Simulation summary

At the r²SCAN+U level, Ba2InMoO6(101) (I4/mmm) (outermost layer half a plane of In, subsurface BaO3) shows a calculated gap at face of 1.05 eV.